{"formula": "As1 C1 V3", "sg": "Cmcm", "xc": "DFT-r2SCAN", "unit cell volume [Å³]": 239.6, "number of formula units Z": 4, "volume per atom [Å³]": 11.98}
{"formula": "Al1 Mg2 Zn1", "sg": "P63/mmc", "xc": "PET-OMat-S (machine-learned potential)", "unit cell volume (Z = 2) [Å³]": 154.6, "volume per atom [Å³]": 19.33}
{"formula": "Mo3Si", "sg": "Fm-3m", "xc": "DFT-PBE", "unit cell volume [Å³]": 238.6, "number of formula units Z": 4}
{"formula": "Ge2 Nb1", "sg": "P6222", "xc": "SevenNet-l3i5 (machine-learned potential)", "unit cell volume [Å³]": 148.9, "number of formula units Z": 3, "volume per atom [Å³]": 16.54}